DFT results

With RPBE, we obtain for Nb4S8Tb(0001) surface [P63/mmc, No. 194] a RPBE molecular adsorption energy of CO2 of -1.01 eV.